{"formula": "La2B4O8BrCl", "sg": "P1", "xc": "DFT-r2SCAN", "cell volume V [Å³]": 221.1, "number of atoms in the cell": 16}